monoclinic Mg2HfO4 (C2/m) was studied in r2SCAN, where its static dielectric constant equals 13.1. Within r2SCAN and r2SCAN+rVV10, Ag(C2H6N2S)(CN) (P-1) is found to have a static dielectric constant of 4.7. Within r2SCAN and r2SCAN+rVV10, trigonal Ca3Mg2Cu2Sb4 (P-3m1) is found to have a static dielectric constant of 18.0. Within r2SCAN, monoclinic NaAuSrSe2 (P2/c) is found to have a static dielectric constant of 10.0. orthorhombic ZrSnO3 (Pbam) was studied in HSE06, where its static dielectric constant equals 46.1. Within B3LYP, gahnite (zinc aluminate) is found to have a static dielectric constant of 8.9. Experimentally, it has a static permittivity of 8.5 (ceramic, at 12.3 GHz). Within r2SCAN and HSE06, Y3RuO6 (R-3) is found to have a static dielectric constant of 15.2. orthorhombic BaHo2ZnO5 (Pnma) was studied in r2SCAN+D3, where its static dielectric constant equals 17.9. As measured, it has a static permittivity of 17.2 (ceramic, at 9.8 GHz). monoclinic diarsenic pentasulfide (As2S5) (C2/c) was studied in r2SCAN and r2SCAN+rVV10, where its static dielectric constant equals 9.3. monoclinic dipotassium trimolybdate (K2Mo3O10) (C2/c) was studied in r2SCANh, where its static dielectric constant equals 8.4. In experiments on it, the static permittivity is 5.6 (ceramic, microwave frequency, sintered at 520 °C). Within r2SCAN+U and HSE06, orthorhombic lithium hypomanganate (Li3MnO4) (Pmn21) is found to have a static dielectric constant of 6.8. MgZn3O4 (Cm) was studied in r2SCAN, where its static dielectric constant equals 8.0.